{"compound": "Ca₂GaMoO₆", "space_group": "P2₁/c, #14", "system": "(001)-oriented surface, top layer a half-occupied layer of Ca₂O₂, then 2 O", "method": "r2SCAN+U", "moment within spheres of topmost atoms (Mo) [μB]": 0.47}
{"compound": "UFe₂Si₂", "space_group": "I4/mmm, #139", "system": "(101)-oriented surface, top layer a half-occupied layer of U, then Fe", "method": "r²SCAN", "moment within spheres of topmost atoms (U) [μB]": 2.48}
{"compound": "YbCuW₂O₈", "space_group": "P2/c, #13", "system": "(001)-oriented surface, top layer a half-occupied layer of YbCu, then O", "method": "r²SCAN", "moment within spheres of topmost atoms (Yb) [μB]": 0.44}
{"compound": "Ba₂FeO₄", "space_group": "P2₁/c, #14", "system": "(011)-oriented surface, top layer O, then BaO₂", "method": "r2SCAN+U", "moment within spheres of topmost atoms (Fe) [μB]": 3.01}
{"compound": "AgCrF₇", "space_group": "Pnma, #62", "system": "(001)-oriented surface, top layer 2 F (out of CrF₂), then F, Cr (out of CrF₂), F, 2 F, F, Ag, Ag, F, 2 F, F, CrF₂, F, F and CrF₂", "method": "r²SCAN", "moment within spheres of topmost atoms (Cr) [μB]": 0.79, "moment within spheres of topmost atoms (Ag) [μB]": 0.41}
{"compound": "MgIrF₆", "space_group": "R-3, #148", "system": "(10-11)-oriented surface, top layer a half-occupied layer of Mg, then F", "method": "r²SCAN", "moment within spheres of topmost atoms (Ir) [μB]": 0.46}
{"compound": "stannite copper cobalt tin sulfide", "system": "(001)-oriented surface, top layer a half-occupied layer of Cu, then 2 S", "method": "r²SCAN", "moment within spheres of topmost atoms (Co) [μB]": 2.28}
{"compound": "La₅Si₃", "space_group": "I4/mcm, #140", "system": "(112)-oriented surface, top layer a half-occupied layer of La, then La", "method": "r²SCAN", "moment within spheres of topmost atoms (La) [μB]": 0.29}
{"compound": "NiSnF₆", "space_group": "R-3, #148", "system": "(10-14)-oriented surface, top layer a half-occupied layer of F, then a half-occupied layer of F and NiSnF₂", "method": "r2SCAN+U", "moment within spheres of topmost atoms (Ni) [μB]": 1.70}
{"compound": "Nb₂VO₆", "space_group": "P4₂/mnm, #136", "system": "(001)-oriented surface, top layer a half-occupied layer of VO₂, then NbO₂", "method": "r²SCAN", "moment within spheres of topmost atoms (V) [μB]": 1.95}
{"compound": "Sc₅Ge₂Te₂", "space_group": "Cmce, #64", "system": "(110)-oriented surface, top layer a half-occupied layer of Sc, then Sc and Ge", "method": "r²SCAN", "moment within spheres of topmost atoms (Sc) [μB]": 0.58}
{"compound": "SrCuO₂", "space_group": "Cmcm, #63", "system": "(010)-oriented surface, top layer O, then Sr", "method": "r²SCAN", "moment within spheres of topmost atoms (Cu) [μB]": 0.48}
{"compound": "MnCrF₄", "space_group": "P2₁/c, #14", "system": "(010)-oriented surface, top layer F, then F and MnCr", "method": "r2SCAN+U", "moment within spheres of topmost atoms (Mn) [μB]": 4.18, "moment within spheres of topmost atoms (Cr) [μB]": 3.10}
{"compound": "nickel aluminate", "space_group": "P4₁22, #91", "system": "(001)-oriented surface, top layer a half-occupied layer of Al, then NiAlO₄", "method": "r2SCAN+U", "moment within spheres of topmost atoms (Ni) [μB]": 1.63}
{"compound": "Gd2GeO5", "space_group": "Pnma", "system": "(100) surface, ending in Ge over O, half a plane of O, half a plane of O and Gd", "method": "r²SCAN", "moment within spheres of topmost atoms (Gd) [μB]": 6.81}
{"compound": "Tutton salt Rb₂Mn(SO₄)₂·6H₂O", "system": "(10-2)-oriented surface, top layer H, then H and H", "method": "r2SCAN+U", "moment within spheres of topmost atoms (Mn) [μB]": 4.26}
{"compound": "ferrite (iron)", "system": "(110)-oriented surface, top layer Fe, then Fe", "method": "r²SCAN", "moment within spheres of topmost atoms (Fe) [μB]": 2.95}
{"compound": "Co₂FeSi", "space_group": "Fm-3m, #225", "system": "(100)-oriented surface, top layer a half-occupied layer of FeSi, then 2 Co", "method": "r²SCAN", "moment within spheres of topmost atoms (Fe) [μB]": 3.13, "moment within spheres of topmost atoms (Co) [μB]": 1.43}
{"compound": "rock-salt americium antimonide", "system": "(111)-oriented surface, top layer a half-occupied layer of Am, then Sb", "method": "r2SCAN+rVV10", "moment within spheres of topmost atoms (Am) [μB]": 6.56}
{"compound": "EuAg₅", "space_group": "P6/mmm, #191", "system": "(10-11)-oriented surface, top layer a half-occupied layer of Ag, then Ag and EuAg₂", "method": "r²SCAN", "moment within spheres of topmost atoms (Eu) [μB]": 6.92}
{"compound": "TmMn₂", "space_group": "P6₃/mmc, #194", "system": "(0001)-oriented surface, top layer a half-occupied layer of Mn, then Tm", "method": "r²SCAN", "remark": "4f moments left out", "moment within spheres of topmost atoms (Mn) [μB]": 4.02}
{"compound": "BaMn₂F₆", "space_group": "P-31m, #162", "system": "(10-10)-oriented surface, top layer 2 F, then Mn", "method": "r2SCAN+U", "moment within spheres of topmost atoms (Mn) [μB]": 3.96}
{"compound": "cementite-type Cr₃C", "system": "(100)-oriented surface, top layer Cr, then C", "method": "r²SCAN", "moment within spheres of topmost atoms (Cr) [μB]": 3.05}
{"compound": "SrW₂O₆", "space_group": "C2/m, #12", "system": "(111)-oriented surface, top layer 2 O, then W", "method": "r2SCAN+U", "moment within spheres of topmost atoms (W) [μB]": 0.35}
{"compound": "Ba₂CoRuO₆", "space_group": "C2/m, #12", "system": "(110)-oriented surface, top layer a half-occupied layer of Co, then Ba", "method": "r2SCAN+U", "moment within spheres of topmost atoms (Co) [μB]": 2.57, "moment within spheres of topmost atoms (Ru) [μB]": 1.33}
{"compound": "angelellite (Fe₄O₃(AsO₄)₂)", "system": "(1-11)-oriented surface, top layer O, then FeO", "method": "r2SCAN+U", "moment within spheres of topmost atoms (Fe) [μB]": 3.65}
{"compound": "dichromium phosphide", "space_group": "P-62m, #189", "system": "(10-10)-oriented surface, top layer Cr, then P", "method": "r²SCAN", "moment within spheres of topmost atoms (Cr) [μB]": 3.15}
{"compound": "Ba₂LaRuO₆", "space_group": "R-3, #148", "system": "(11-20)-oriented surface, top layer a half-occupied layer of O, then O", "method": "r²SCAN", "moment within spheres of topmost atoms (Ru) [μB]": 1.37}
{"compound": "Ni2P2O7", "space_group": "C2/m", "system": "(110) surface, ending in 2 O over Ni", "method": "r2SCAN+U", "moment within spheres of topmost atoms (Ni) [μB]": 1.69}
{"compound": "Fe2P2O7", "space_group": "P-1", "system": "(001) surface, ending in 2 O over Fe", "method": "r2SCAN+U", "moment within spheres of topmost atoms (Fe) [μB]": 3.36}
{"compound": "Mn2GeS4", "space_group": "Pnma", "system": "(110) surface, ending in half a plane of Mn over 2 S, GeS2, Mn, half a plane of Mn and Mn", "method": "r²SCAN", "moment within spheres of topmost atoms (Mn) [μB]": 4.13}
{"compound": "Sc₂In", "space_group": "P6₃/mmc, #194", "system": "(11-20)-oriented surface, top layer Sc₂In, then Sc₂In", "method": "r²SCAN", "moment within spheres of topmost atoms (Sc) [μB]": 0.36}